{"compound": "Ti2Au2In3Ga", "space_group": "Fmmm", "method": "r2SCAN+SOC", "cell volume (32 atoms) [Å³]": 585.4, "volume per atom [Å³]": 18.29}
{"compound": "bismuth telluride (Bi2Te)", "space_group": "P-3m1", "method": "r2SCAN", "cell volume [Å³]": 326.2, "number of formula units Z": 3}
{"compound": "YbSiBr6", "space_group": "P-1", "method": "r2SCAN+rVV10", "cell volume [Å³]": 2267, "number of atoms in the cell": 64}
{"compound": "Mg5Se4Te", "space_group": "R3m", "method": "HSE06", "cell volume (hexagonal axes) [Å³]": 832.4, "number of formula units Z": 3, "volume per atom [Å³]": 27.75}
{"compound": "Cs4BeBi2 intermetallic", "space_group": "R-3m", "method": "HSE06", "cell volume (hexagonal axes, 21 atoms) [Å³]": 1120}
{"compound": "LaSnPd2", "space_group": "P4/mmm", "method": "r2SCAN", "cell volume [Å³]": 85.76, "number of formula units Z": 1, "volume per atom [Å³]": 21.44}
{"compound": "Li2Ca intermetallic", "space_group": "Fd-3m", "method": "r2SCAN", "cell volume (24 atoms) [Å³]": 683.5}
{"compound": "Zn2O", "space_group": "I-4m2", "method": "r2SCAN", "cell volume (Z = 2) [Å³]": 91.26, "volume per atom [Å³]": 15.21}
{"compound": "zirconium zinc silicide (Zr2Zn3Si)", "space_group": "Pmm2", "method": "SG4", "cell volume [Å³]": 97.75, "number of atoms in the cell": 6}
{"compound": "InNbO3", "space_group": "Fd-3m", "method": "r2SCAN", "cell volume [Å³]": 1184, "number of formula units Z": 16}
{"compound": "BiSb2Se5", "space_group": "C2/m", "method": "r2SCAN+rVV10", "cell volume (Z = 4) [Å³]": 893.4}
{"compound": "TmLuOs intermetallic", "space_group": "Pnma", "method": "r2SCAN", "cell volume (12 atoms) [Å³]": 266.9}
{"compound": "ScRhPb", "space_group": "Pnma", "method": "r2SCAN+SOC", "cell volume (12 atoms) [Å³]": 243.3}
{"compound": "lithium thallium gallium telluride (Li2TlGaTe4)", "space_group": "I-4", "method": "PBEsol", "cell volume [Å³]": 501.0, "number of formula units Z": 2}
{"compound": "MoSb2O6", "space_group": "P-1", "method": "r2SCAN", "cell volume (Z = 4) [Å³]": 516.2, "volume per atom [Å³]": 14.34}
{"compound": "hafnium zirconium niobium nitride (Hf2Zr2Nb3N7)", "space_group": "C2/m", "method": "PBEsol", "cell volume (28 atoms) [Å³]": 311.9}
{"compound": "hafnium germanide (Hf2Ge)", "space_group": "P-62m", "method": "r2SCAN", "cell volume (Z = 3) [Å³]": 174.8, "volume per atom [Å³]": 19.42}
{"compound": "Ag2OF", "space_group": "Cmme", "method": "r2SCAN", "cell volume (16 atoms) [Å³]": 227.2}
{"compound": "C3H5AuClN", "space_group": "P21/m", "method": "r2SCAN+D3(BJ)", "cell volume (Z = 2) [Å³]": 264.6, "volume per atom [Å³]": 12.03}
{"compound": "Cr5Mn", "space_group": "C2/m", "method": "MEAM (force field)", "cell volume [Å³]": 144.8, "number of atoms in the cell": 12, "volume per atom [Å³]": 12.07}
{"compound": "Hg4Cu4As3P", "space_group": "I4mm", "method": "PET-OMAD-S (machine-learned potential)", "cell volume (24 atoms) [Å³]": 423.8}
{"compound": "Ga3Al2As3PSb", "space_group": "C2", "method": "PBEsol", "cell volume [Å³]": 935.2, "number of formula units Z": 4}
{"compound": "lithium perchlorate (LiClO4)", "space_group": "Pmn21", "method": "r2SCAN+rVV10", "cell volume (Z = 2) [Å³]": 137.4}
{"compound": "3R-MoS2", "space_group": "R3m", "method": "MACE-MPA-0+D3(BJ) (machine-learned potential)", "cell volume (hexagonal axes) [Å³]": 157.6, "number of formula units Z": 3}
{"compound": "barium zirconium titanium oxide (Ba3ZrTi2O9)", "space_group": "Amm2", "method": "PBE", "cell volume (30 atoms) [Å³]": 419.7}
{"compound": "HfPtSSe3", "space_group": "Pm", "method": "r2SCAN+D3(BJ)", "cell volume (Z = 1) [Å³]": 134.4, "volume per atom [Å³]": 22.40}
{"compound": "lutetium yttrium nickel silicide (LuYNi4Si4)", "space_group": "C2/m", "method": "PBEsol", "cell volume (20 atoms) [Å³]": 286.7}
{"compound": "platinum palladium nickel silicide (Pt3Pd4NiSi8)", "space_group": "Pm", "method": "MACE-MPA-0 (machine-learned potential)", "cell volume (Z = 1) [Å³]": 234.0}
{"compound": "diantimony tritelluride (Sb2Te3)", "space_group": "R-3m", "method": "MACE-MPA-0+D3(BJ) (machine-learned potential)", "cell volume (hexagonal axes, Z = 3) [Å³]": 472.9}
{"compound": "TbNbSi", "space_group": "P4/nmm", "method": "PET-OMat-S (machine-learned potential)", "cell volume [Å³]": 126.3, "number of atoms in the cell": 6}
{"compound": "K4CrNp3S8", "space_group": "R-3m", "method": "r2SCAN+rVV10", "cell volume (hexagonal axes, Z = 3) [Å³]": 1216, "volume per atom [Å³]": 25.33}
{"compound": "NaBaP3O9", "space_group": "P212121", "method": "optB88-vdW", "cell volume [Å³]": 784.0, "number of formula units Z": 4}